First-principles data

r2SCAN+rVV10 with HSE06 band edges predicts that P on Se's site in CsAsSe2 (Pbca) (site 8c at 0.02 0.63 0.72) (remark: further charges may be stable) has a ZPL energy for electron capture by the 0 charge state of 1.06 eV, a lattice reorganization energy λ (e⁻ capture, initial q = 0) of 0.45 eV, a mean energy of the phonons coupled to electron capture by a center of charge 0 of 17 meV, a lower bound on the Huang–Rhys factor S for electron capture in charge state 0 of 26.8, a classical activation energy for non-radiative electron capture by a centre of charge 0 of 0.20 eV and a PL peak position for radiative electron capture by the 0 charge state of 0.60 eV.
r2SCAN with HSE06 band edges gives a N-on-O substitution in BaSm2PtO5 (barium samarium platinum oxide) (P4/mbm) (Wyckoff position 8k (0.36, 0.86, 0.26)) a ZPL energy for electron capture by the 0 charge state of 2.26 eV, a lattice reorganization energy λ (e⁻ capture, initial q = 0) of 0.69 eV, a mean energy of the phonons coupled to electron capture by a center of charge 0 of 60 meV, a lower bound on the Huang–Rhys factor S for electron capture in charge state 0 of 11.5 and a PL peak position for radiative electron capture by the 0 charge state of 1.57 eV.
r2SCAN+rVV10 with HSE06 band edges gives a vacancy on the B sublattice in h-boron nitride (remark: The perfect crystal gains by a distortion that a defect or a carrier set off in another calculation, so it is probably unstable at 0 K, and these numbers are for the undistorted form) a ZPL energy for electron capture by the 0 charge state of 3.25 eV, a mean energy of the phonons coupled to electron capture by a center of charge 0 of 129 meV and a PL peak position for radiative electron capture by the 0 charge state of 2.79 eV.
r2SCAN with HSE06 band edges predicts that a N-on-O substitution in xenotime yttrium phosphate has a ZPL energy for electron capture by the 0 charge state of 4.96 eV, a lattice reorganization energy λ (e⁻ capture, initial q = 0) of 1.35 eV, a mean energy of the phonons coupled to electron capture by a center of charge 0 of 81 meV, a lower bound on the Huang–Rhys factor S for electron capture in charge state 0 of 16.7 and a PL peak position for radiative electron capture by the 0 charge state of 3.61 eV.
r2SCAN with HSE06 band edges predicts that As vacancy in B2AsP (P-4m2) (remark: further charges may be stable) has a ZPL energy for electron capture by the +1 charge state of 0.99 eV, a lattice reorganization energy λ (e⁻ capture, initial q = +1) of 0.07 eV, a PL peak position for radiative electron capture by the +1 charge state of 0.93 eV and a FWHM at 300 K of the luminescence from electron capture by a centre of charge +1 of 0.14 eV.
r2SCAN with HSE06 band edges predicts that Li on Ca's site in Ca3MgO4 (Cmmm) (site 2a at 0 0 0) has a ZPL energy for electron capture by the 0 charge state of 4.84 eV, a lattice reorganization energy λ (e⁻ capture, initial q = 0) of 1.03 eV, a mean energy of the phonons coupled to electron capture by a center of charge 0 of 54 meV, a lower bound on the Huang–Rhys factor S for electron capture in charge state 0 of 18.9, a classical activation energy for non-radiative electron capture by a centre of charge 0 of 3.52 eV and a PL peak position for radiative electron capture by the 0 charge state of 3.81 eV.
r2SCAN+rVV10 with HSE06 band edges predicts that a Se-on-Br substitution in RbTi2Br9 (rubidium titanium bromide) (P2/c) (Wyck. 2f, x/a = 0.5, y/b = 0.46, z/c = 0.25) has a ZPL (h⁺ capture at q = -1) of 1.63 eV, an E_rel (h⁺ capture at q = -1) of 0.55 eV, an average vibrational quantum for hole capture by a center of charge -1 of 33 meV, a lower limit on the Huang–Rhys factor for hole capture by a center of charge -1 of 16.9, a classical hole capture barrier (q = -1) of 0.52 eV and an emission peak energy for radiative hole capture in charge state -1 of 1.07 eV.
r2SCAN with HSE06 band edges gives N on O's site in BaAu2O4 (I41/a) a ZPL (h⁺ capture at q = -1) of 2.44 eV, an E_rel (h⁺ capture at q = -1) of 0.28 eV, an average vibrational quantum for hole capture by a center of charge -1 of 49 meV, a lower limit on the Huang–Rhys factor for hole capture by a center of charge -1 of 5.7, a classical hole capture barrier (q = -1) of 4.15 eV and an emission peak energy for radiative hole capture in charge state -1 of 2.16 eV.
r2SCAN with HSE06 band edges predicts that Mn on Zr's site in Ba2ZrTiO6 (Fm-3m) (remark: further charges may be stable) has a ZPL (h⁺ capture at q = -1) of 2.30 eV, an E_rel (h⁺ capture at q = -1) of 1.07 eV, an average vibrational quantum for hole capture by a center of charge -1 of 63 meV, a lower limit on the Huang–Rhys factor for hole capture by a center of charge -1 of 17.0, a classical hole capture barrier (q = -1) of 0.35 eV and an emission peak energy for radiative hole capture in charge state -1 of 1.22 eV.
r2SCAN+rVV10 with HSE06 band edges predicts that a Sb-on-Te substitution in indium(III) telluride (I41md) (on the 8b lattice site at 0, 0.24, 0.23) has a ZPL energy for electron capture by the 0 charge state of 1.33 eV, a lattice reorganization energy λ (e⁻ capture, initial q = 0) of 0.32 eV, a mean energy of the phonons coupled to electron capture by a center of charge 0 of 12 meV, a lower bound on the Huang–Rhys factor S for electron capture in charge state 0 of 26.6, a classical activation energy for non-radiative electron capture by a centre of charge 0 of 0.79 eV and a PL peak position for radiative electron capture by the 0 charge state of 1.01 eV.
r2SCAN with HSE06 band edges predicts that a Sb-on-Ge substitution in ZnBa2Ge2O7 (P-421m) has a ZPL (h⁺ capture at q = 0) of 3.02 eV, an E_rel (h⁺ capture at q = 0) of 1.65 eV, an average vibrational quantum for hole capture by a center of charge 0 of 49 meV, a lower limit on the Huang–Rhys factor for hole capture by a center of charge 0 of 33.6 and an emission peak energy for radiative hole capture in charge state 0 of 1.37 eV.
r2SCAN with HSE06 band edges gives Ba on Rb's site in Rb2WO4 (C2/m) (site 4i at 0.01 0 0.24) (remark: further charges may be stable) a ZPL (h⁺ capture at q = 0) of 4.47 eV, an E_rel (h⁺ capture at q = 0) of 1.48 eV, an average vibrational quantum for hole capture by a center of charge 0 of 59 meV, a lower limit on the Huang–Rhys factor for hole capture by a center of charge 0 of 25.0, a classical hole capture barrier (q = 0) of 1.51 eV and an emission peak energy for radiative hole capture in charge state 0 of 2.99 eV.
r2SCAN+rVV10 with HSE06 band edges predicts that a N-on-S substitution in BaZnSnS4 (barium zinc tin sulfide) (Fdd2) (on the 16b lattice site at 0.03, 0.38, 0.63) has a ZPL energy for electron capture by the 0 charge state of 2.26 eV, a lattice reorganization energy λ (e⁻ capture, initial q = 0) of 0.64 eV, a mean energy of the phonons coupled to electron capture by a center of charge 0 of 27 meV, a lower bound on the Huang–Rhys factor S for electron capture in charge state 0 of 23.6 and a PL peak position for radiative electron capture by the 0 charge state of 1.63 eV.
r2SCAN with HSE06 band edges gives a Cl-on-O substitution in tantalum pentoxide (Cm) (Wyckoff position 2a (0.59, 0, 0.37)) (remark: further charges may be stable) a ZPL (h⁺ capture at q = 0) of 4.03 eV, an E_rel (h⁺ capture at q = 0) of 0.89 eV, an average vibrational quantum for hole capture by a center of charge 0 of 74 meV, a lower limit on the Huang–Rhys factor for hole capture by a center of charge 0 of 12.0, a classical hole capture barrier (q = 0) of 2.75 eV and an emission peak energy for radiative hole capture in charge state 0 of 3.13 eV.
r2SCAN with HSE06 band edges predicts that an Y interstitial in yttrium fluoride (P63/m) has a ZPL (h⁺ capture at q = +2) of 7.87 eV, an E_rel (h⁺ capture at q = +2) of 2.26 eV, an average vibrational quantum for hole capture by a center of charge +2 of 39 meV, a lower limit on the Huang–Rhys factor for hole capture by a center of charge +2 of 58.0 and an emission peak energy for radiative hole capture in charge state +2 of 5.61 eV.
r2SCAN with HSE06 band edges predicts that a N-on-Al antisite in In2AlN3 (indium aluminum nitride) (Cmc21) (remark: further charges may be stable) has a ZPL energy for electron capture by the +2 charge state of 1.18 eV, a lattice reorganization energy λ (e⁻ capture, initial q = +2) of 1.38 eV, a mean energy of the phonons coupled to electron capture by a center of charge +2 of 10 meV, a lower bound on the Huang–Rhys factor S for electron capture in charge state +2 of 134.0 and a classical activation energy for non-radiative electron capture by a centre of charge +2 of 0.01 eV.
r2SCAN+rVV10 with HSE06 band edges gives an As-on-S antisite in anorpiment (arsenic trisulfide) (2i Wyckoff site with reduced coordinates (0.5, 0.12, 0.76)) a ZPL (h⁺ capture at q = -1) of 1.43 eV, an E_rel (h⁺ capture at q = -1) of 0.47 eV, an average vibrational quantum for hole capture by a center of charge -1 of 18 meV, a lower limit on the Huang–Rhys factor for hole capture by a center of charge -1 of 26.3, a classical hole capture barrier (q = -1) of 0.48 eV and an emission peak energy for radiative hole capture in charge state -1 of 0.95 eV.
r2SCAN with HSE06 band edges gives Ge on P's site in BaCuSi2P3 (P21/m) (site 4f at 0.38 0.55 0.25) (remark: further charges may be stable) a ZPL energy for electron capture by the 0 charge state of 0.64 eV, a lattice reorganization energy λ (e⁻ capture, initial q = 0) of 0.20 eV, a mean energy of the phonons coupled to electron capture by a center of charge 0 of 33 meV, a lower bound on the Huang–Rhys factor S for electron capture in charge state 0 of 6.0, a classical activation energy for non-radiative electron capture by a centre of charge 0 of 0.24 eV and a PL peak position for radiative electron capture by the 0 charge state of 0.44 eV.
r2SCAN with HSE06 band edges predicts that an O interstitial in zircon-type scandium arsenate (I41/amd) (remark: further charges may be stable) has a ZPL energy for electron capture by the 0 charge state of 3.14 eV and a classical activation energy for non-radiative electron capture by a centre of charge 0 of 0.00 eV.
r2SCAN with HSE06 band edges predicts that N on O's site in ZnZrNb2O8 (P2) (site 2e at 0.28 0.8 0.81) (remark: further charges may be stable) has a ZPL energy for electron capture by the 0 charge state of 2.80 eV, a lattice reorganization energy λ (e⁻ capture, initial q = 0) of 1.17 eV, a mean energy of the phonons coupled to electron capture by a center of charge 0 of 59 meV, a lower bound on the Huang–Rhys factor S for electron capture in charge state 0 of 19.8 and a PL peak position for radiative electron capture by the 0 charge state of 1.63 eV.
r2SCAN with HSE06 band edges gives interstitial Cu in WO3 (Pbcn) (remark: further charges may be stable) a ZPL energy for electron capture by the +3 charge state of 2.12 eV.
r2SCAN with HSE06 band edges gives interstitial Ba in Ba4TiN4 (P-1) (remark: further charges may be stable) a ZPL (h⁺ capture at q = +1) of 0.99 eV, an E_rel (h⁺ capture at q = +1) of 0.40 eV, an average vibrational quantum for hole capture by a center of charge +1 of 33 meV, a lower limit on the Huang–Rhys factor for hole capture by a center of charge +1 of 12.2 and an emission peak energy for radiative hole capture in charge state +1 of 0.59 eV.
r2SCAN+rVV10 with HSE06 band edges gives Te on Zn's site in CdZnTe2 (I-42d) a ZPL (h⁺ capture at q = -1) of 1.34 eV, an E_rel (h⁺ capture at q = -1) of 0.66 eV, an average vibrational quantum for hole capture by a center of charge -1 of 8 meV, a lower limit on the Huang–Rhys factor for hole capture by a center of charge -1 of 78.2, a classical hole capture barrier (q = -1) of 0.17 eV and an emission peak energy for radiative hole capture in charge state -1 of 0.67 eV.
DD-RSH-CAM gives a Hf-on-Al substitution in α-alumina (R-3c) (remark: further charges may be stable) a ZPL (h⁺ capture at q = 0) of 8.11 eV, an E_rel (h⁺ capture at q = 0) of 1.17 eV, an average vibrational quantum for hole capture by a center of charge 0 of 95 meV, a lower limit on the Huang–Rhys factor for hole capture by a center of charge 0 of 12.3, a classical hole capture barrier (q = 0) of 10.31 eV and an emission peak energy for radiative hole capture in charge state 0 of 6.94 eV.